formula & space group & case & method & remark & result & measured \\
\hline
Cr$_2$SiMoC$_4$ & #156 & fixed Ti$_2$SiMoC$_4$ cell & DFT-LDA & - & electronic DOS in a window of about ±0.2 eV centered on the Fermi energy 0.523 states/eV per atom; spin polarization P close to the Fermi level 57.01 %; maximum site-projected spin moment 2.272 Bohr magnetons & - \\
Al$_2$AgLi & #123 & - & DFT-LDA & - & electronic DOS in a window of about ±0.2 eV centered on the Fermi energy 0.310 states/eV per atom; average Fermi velocity 7.159 10⁵ m/s & - \\
W$_6$TiTa & #65 & - & DFT (PBEsol) & - & electronic DOS in a window of about ±0.2 eV centered on the Fermi energy 0.547 states/eV per atom; G$_{VRH}$ 108.9 GPa; VRH-averaged elastic modulus E 289.3 GPa; ν$_H$ 0.328; speed of sound (longitudinal, polycrystalline) 4.929 km/s; polycrystalline shear wave velocity 2.494 km/s & - \\
TiW$_2$Se$_4$Te$_2$ & #156 & fixed W$_2$CrSe$_4$Te$_2$ cell & DFT (r2SCAN) & - & electronic DOS in a window of about ±0.2 eV centered on the Fermi energy 0.415 states/eV per atom & - \\
Ta2GaC MAX phase & P63/mmc & +1% biaxial strain in the (0001) plane & DFT (PBEsol) & - & electronic DOS in a window of about ±0.2 eV centered on the Fermi energy 0.393 states/eV per atom; strain energy E$_s$ 2.435 meV atom⁻¹; half-trace of the in-plane stress tensor (compression negative) 2.831 GPa & - \\
AlGaY$_2$ & #123 & - & hybrid DFT (HSE06) & - & electronic DOS in a window of about ±0.2 eV centered on the Fermi energy 0.319 states/eV per atom; average Fermi velocity 5.957 10⁵ m/s & - \\
Pd$_2$LaIn & #166 & - & DFT (r2SCAN) & - & electronic DOS in a window of about ±0.2 eV centered on the Fermi energy 0.515 states/eV per atom; average Fermi velocity 6.020 10⁵ m/s & - \\
La3Ru2Ga3 & C2/m & - & hybrid DFT (HSE06) & - & electronic DOS in a window of about ±0.2 eV centered on the Fermi energy 0.431 states/eV per atom & - \\
SnPd$_8$Pt$_2$(001) surface & #12 & 11.9 Å thin film & r2SCAN+rVV10 & - & electronic DOS in a window of about ±0.2 eV centered on the Fermi energy 1.299 states/eV per atom & - \\
AuPdPtLa & #47 & - & DFT-LDA & - & electronic DOS in a window of about ±0.2 eV centered on the Fermi energy 0.251 states/eV per atom; average Fermi velocity 4.915 10⁵ m/s & - \\
B2 ScRu & Pm-3m & - & WC & - & electronic DOS in a window of about ±0.2 eV centered on the Fermi energy 0.957 states/eV per atom; average Fermi velocity 5.124 10⁵ m/s; G$_{VRH}$ 59.77 GPa; VRH-averaged elastic modulus E 159.5 GPa; elastic stiffness constant C$_{11}$ 264.1 GPa; elastic stiffness constant C$_{12}$ 108.2 GPa & Young's modulus 155 GPa (B2) \\
β-Pt$_2$Si & - & +4.5% shear deformation between [1$\bar{1}$00] and [0001] & DFT (r2SCAN) & - & electronic DOS in a window of about ±0.2 eV centered on the Fermi energy 0.199 states/eV per atom; strain energy E$_s$ 8.746 meV atom⁻¹; tangential stress 4.218 GPa & - \\
TaNb6Mo2 & C2/m & (100) surface, 9.7 Å film & hybrid DFT (HSE06) & - & electronic DOS in a window of about ±0.2 eV centered on the Fermi energy 0.713 states/eV per atom & - \\
GaZr$_2$Mg & #123 & - & DFT (PBEsol) & - & electronic DOS in a window of about ±0.2 eV centered on the Fermi energy 0.767 states/eV per atom; G$_{VRH}$ 45.96 GPa; VRH-averaged elastic modulus E 118.5 GPa; elastic stiffness constant C$_{11}$ 143.7 GPa; elastic stiffness constant C$_{12}$ 65.76 GPa; elastic stiffness constant C$_{13}$ 74.07 GPa & - \\
Ir5Rh4 & I4/mmm & (001) surface, 7.6 Å film & vdW-DF & - & electronic DOS in a window of about ±0.2 eV centered on the Fermi energy 1.604 states/eV per atom & - \\
Mn2CoGa & F-43m & - & PBEsol+SOC & - & electronic DOS in a window of about ±0.2 eV centered on the Fermi energy 1.161 states/eV per atom; maximum site-projected spin moment 3.147 Bohr magnetons; maximum on-site orbital magnetic moment (absolute value) 0.061 Bohr magnetons & - \\
NbRuIr & P63/mmc & - & DFT (PBEsol) & - & electronic DOS in a window of about ±0.2 eV centered on the Fermi energy 0.608 states/eV per atom; G$_{VRH}$ 101.5 GPa; VRH-averaged elastic modulus E 272.6 GPa; elastic stiffness constant C$_{11}$ 502.1 GPa; elastic stiffness constant C$_{12}$ 245.8 GPa; elastic stiffness constant C$_{13}$ 149.1 GPa & - \\
NbRuCu4 & F-43m & - & DFT (PBEsol) & - & electronic DOS in a window of about ±0.2 eV centered on the Fermi energy 0.593 states/eV per atom; G$_{VRH}$ 86.45 GPa; VRH-averaged elastic modulus E 229.0 GPa; elastic stiffness constant C$_{11}$ 360.0 GPa; elastic stiffness constant C$_{12}$ 146.2 GPa; elastic stiffness constant C$_{44}$ 74.98 GPa & - \\
RuCoPt2Al6 & P3m1 & - & HSE12 & - & electronic DOS in a window of about ±0.2 eV centered on the Fermi energy 0.421 states/eV per atom & - \\
CaAu2Si2 & - & (100) film, about 11 Å thick, with Cu for the outermost Au & DFT (r2SCAN) & - & electronic DOS in a window of about ±0.2 eV centered on the Fermi energy 0.396 states/eV per atom & - \\
HgAg$_2$SiSe$_3$Te & #8 & - & WC & - & electronic DOS in a window of about ±0.2 eV centered on the Fermi energy 0.064 states/eV per atom & - \\
Al$_3$NiRhPt & #99 & uniaxially strained by +1.2% along [110] & HISS+SOC & - & electronic DOS in a window of about ±0.2 eV centered on the Fermi energy 0.227 states/eV per atom; strain energy E$_s$ 1.410 meV atom⁻¹; σ (uniaxial, tension positive) 2.905 GPa & - \\
AuAgTi & #107 & - & WC & - & electronic DOS in a window of about ±0.2 eV centered on the Fermi energy 0.582 states/eV per atom; average Fermi velocity 2.257 10⁵ m/s; spin polarization P close to the Fermi level 32.94 %; maximum site-projected spin moment 0.301 Bohr magnetons & - \\
Ni$_3$Sb(100) surface & #139 & 3.7 Å thin film & DFT (r2SCAN) & - & electronic DOS in a window of about ±0.2 eV centered on the Fermi energy 1.129 states/eV per atom & - \\
Co$_5$Nb$_3$Ti$_2$ & #123 & - & hybrid DFT (HSE06) & - & electronic DOS in a window of about ±0.2 eV centered on the Fermi energy 0.486 states/eV per atom & - \\
Pt$_2$Rh$_2$Ti$_3$(001) surface & #12 & 12.6 Å thin film & BLYP & - & electronic DOS in a window of about ±0.2 eV centered on the Fermi energy 0.883 states/eV per atom & - \\
AlCu$_3$Pt$_4$ & #139 & -1% biaxial strain parallel to (001) & DFT (r2SCAN) & - & electronic DOS in a window of about ±0.2 eV centered on the Fermi energy 0.388 states/eV per atom; strain energy E$_s$ 0.947 meV atom⁻¹; half-trace of the in-plane stress tensor (compression negative) -1.319 GPa & - \\
Au4Al & P213 & (001) surface, 6.9 Å film & N12 & doubtful & electronic DOS in a window of about ±0.2 eV centered on the Fermi energy 0.345 states/eV per atom & - \\
TiZnPb2 & P4/mmm & - & optB86b-vdW & - & electronic DOS in a window of about ±0.2 eV centered on the Fermi energy 0.678 states/eV per atom & - \\
Fe4IrAl5 & - & (110) film, about 8 Å thick, with Zn for the outermost Al & DFT (PBEsol) & - & electronic DOS in a window of about ±0.2 eV centered on the Fermi energy 0.726 states/eV per atom; spin polarization P close to the Fermi level -40.36 %; maximum site-projected spin moment 2.325 Bohr magnetons & - \\
Zn$_2$AuAgZr$_2$ & #187 & at a pressure of 2.5 GPa & hybrid DFT (HSE06) & - & electronic DOS in a window of about ±0.2 eV centered on the Fermi energy 0.533 states/eV per atom & - \\
TaZrRuN$_2$ & #160 & - & DFT (PBEsol) & - & electronic DOS in a window of about ±0.2 eV centered on the Fermi energy 0.561 states/eV per atom & - \\